{"compound": "Pb(HF)2(AsF6)2", "space_group": "P-1", "method": "r2SCAN+rVV10", "field gradient Vzz (H) [×10²¹ V/m²]": 3.68, "field gradient's asymmetry (H)": 0.01, "quadrupole coupling size (H) [MHz]": 0.254, "highest NQR line (H) [MHz]": 0.191}
{"compound": "zeta-Ta4C3", "space_group": "R-3m", "method": "r2SCAN", "magnetic moment [μB per atom]": 0.00}
{"compound": "BaSr4Te5", "space_group": "I4/mmm", "method": "r2SCAN+rVV10", "electron mass (in the ab plane) [m_e]": 0.28, "electron mass (along c) [m_e]": 2.4}
{"compound": "Y4Zn5Ge6", "space_group": "Cmc21", "method": "r2SCAN", "volume [Å³ per atom]": 19.9}
{"compound": "RbNi3In4", "space_group": "R-3m", "method": "r2SCAN+rVV10", "formation energy [eV per atom]": -0.20}
{"compound": "CsAu3Pb4", "space_group": "P4/mmm", "method": "r2SCAN", "shear modulus [GPa]": 11, "Young's modulus [GPa]": 31}
{"compound": "Sr4OF6", "space_group": "P42/nmc", "method": "r2SCAN", "rms displacement along one axis at 298 K (Sr) [Å]": 0.087, "rms displacement along one axis at 298 K (O) [Å]": 0.094, "rms displacement along one axis at 298 K (F) [Å]": 0.107}
{"compound": "LiSrSeI", "space_group": "R-3m", "method": "HSE06", "calculated layer band gap [eV]": 4.11}
{"compound": "Ta3Co5B2", "space_group": "P4/mbm", "method": "r2SCAN", "bulk modulus [GPa]": 260}
{"compound": "BaZn2P2", "space_group": "I4/mmm", "system": "holes", "method": "r2SCAN+SOC", "remark": "The undoped crystal's own electrons and holes change the coefficient by 10 μV/K or more up to 10¹⁸ per cm³ at 300 K, up to 10¹⁹ at 600 K and up to 10²⁰ at 900 K, and the second set's often at heavier doping and lower temperature too. Those values, of which some even have their sign reversed, hang on the gap, and on giving electrons and holes the same relaxation time. r2SCAN usually makes a gap too narrow. HSE06 gives these bands a gap of 0.53 eV", "Seebeck coefficient at 300 K (doping 1e+18 per cm³) [μV/K]": 191, "Seebeck coefficient at 300 K (doping 1e+19 per cm³) [μV/K]": 208, "Seebeck coefficient at 300 K (doping 1e+20 per cm³) [μV/K]": 77, "Seebeck coefficient at 300 K (doping 1e+21 per cm³) [μV/K]": 51}
{"compound": "Ni3S", "space_group": "C2/m", "method": "r2SCAN", "nearest neighbours (Ni–S) [Å]": 2.18}
{"compound": "BaZnO2", "space_group": "P3121", "system": "-1.6% biaxial strain in the (10-10) plane", "method": "r2SCAN", "calculated band gap [eV]": 2.91}
{"compound": "Ba3Tb2O5Cl2", "space_group": "I4/mmm", "method": "r2SCAN", "electron density of states mass [m_e]": 0.72, "effective density of conduction states at 300 K [per cm³]": 1.5e+19, "distance to the next conduction band [eV]": 0.30, "hole mass [m_e]": 1.3, "hole density of states mass [m_e]": 3.8, "effective density of valence states at 300 K [per cm³]": 1.9e+20}
{"compound": "monoclinic Ga2O3", "system": "lithium–tin complex (Li_Ga–Sn_Ga)", "method": "r2SCAN", "binding energy (positive if they attract) (Li_Ga(+1) + Sn_Ga(+1) → Li_Ga–Sn_Ga(+2)) [eV]": -0.07, "binding energy (positive if they attract) (Li_Ga(0) + Sn_Ga(+1) → Li_Ga–Sn_Ga(+1)) [eV]": 0.24, "binding energy (positive if they attract) (Li_Ga(-1) + Sn_Ga(+1) → Li_Ga–Sn_Ga(0)) [eV]": 0.59, "binding energy (positive if they attract) (Li_Ga(-2) + Sn_Ga(+1) → Li_Ga–Sn_Ga(-1)) [eV]": 0.97}
{"compound": "monoclinic double perovskite Sr2InNbO6", "system": "lithium-for-strontium substitution", "method": "r2SCAN with HSE06 band edges", "emission width at 300 K (electron capture at charge 0) [eV]": 0.66}
{"compound": "ZrTeS2", "space_group": "P21/m", "method": "r2SCAN+rVV10", "volume [Å³ per atom]": 23.3}